DFT results

Formula  Symmetry  Functional  Result
monoclinic LuSiBO$_5$  P2$_1$/c  DFT-r2SCAN  unit cell volume 326.7 Å³; number of formula units Z 4
1T-SnSSe  -  rev-vdW-DF2  unit cell volume (3 atoms) 73.88 Å³
ZnSiO3  C2/m  DFT-PBE  unit cell volume 213.2 Å³; number of formula units Z 4
GeS2  P21/c  DFT (LDA)  unit cell volume 267.0 Å³; number of atoms in the cell 12; volume per atom 22.25 Å³
monoclinic Na$_2$HgBr$_3$Cl  Cm  DFT-PBEsol  unit cell volume (Z = 2) 403.2 Å³
KRbAsOF5  Imm2  MS-PBEl  unit cell volume (18 atoms) 331.8 Å³
trigonal CaCu$_5$As$_4$  P-3m1  BLYP  unit cell volume (10 atoms) 189.0 Å³; volume per atom 18.90 Å³
tetragonal BaV$_2$HfO$_6$  P4/mmm  SevenNet-l3i5 (machine-learned potential)  unit cell volume (Z = 1) 119.5 Å³
cubic strontium stannate  -  SCAN  unit cell volume (Z = 1) 66.94 Å³
BaPdSi3  I4mm  DFT-r2SCAN  unit cell volume 199.5 Å³; number of atoms in the cell 10
orthorhombic molybdenum trioxide  Pbcn  DFT-HSE06  unit cell volume (32 atoms) 450.9 Å³
cubic cobalt diselenide  -  vdW-DF2  unit cell volume 231.5 Å³; number of atoms in the cell 12
KBa2ReO6  Fm-3m  SCAN  unit cell volume (Z = 4) 641.4 Å³; volume per atom 16.03 Å³
cubic ZrCu$_2$In  Fm-3m  AM05  unit cell volume 255.3 Å³; number of atoms in the cell 16
Zr2AsPSe2  P-4m2  DFT-r2SCAN  unit cell volume (Z = 1) 115.3 Å³; volume per atom 19.21 Å³
orthorhombic Lu$_2$ZrTiO$_7$  Imma  DFT-PBEsol  unit cell volume 525.4 Å³; number of formula units Z 4
cubic barium aluminum niobate  Fm-3m  DFT-HSE06  unit cell volume 502.4 Å³; number of atoms in the cell 40
monoclinic Lu$_3$In$_2$N$_5$  C2/m  DFT (LDA)  unit cell volume (Z = 2) 250.2 Å³; volume per atom 12.51 Å³
tetragonal Au$_2$Pb$_2$BiSb  P-4m2  DFT-PBEsol  unit cell volume (6 atoms) 163.2 Å³; volume per atom 27.20 Å³
Sc8FeCu2  C2/m  DFT-r2SCAN  unit cell volume (22 atoms) 439.1 Å³
hexagonal Cu$_2$GaBi  P-6m2  DFT-PBEsol  unit cell volume 71.99 Å³; number of formula units Z 1; volume per atom 18.00 Å³
monoclinic selenium  C2/m  r²SCAN+D3  unit cell volume 154.0 Å³; number of atoms in the cell 6; volume per atom 25.66 Å³
CaIrO3-type magnesium metagermanate  -  MACE-MPA-0 (machine-learned potential)  unit cell volume (20 atoms) 188.4 Å³
tetragonal LuAlH$_5$F  I4mm  DFT-PBEsol  unit cell volume (16 atoms) 216.8 Å³; volume per atom 13.55 Å³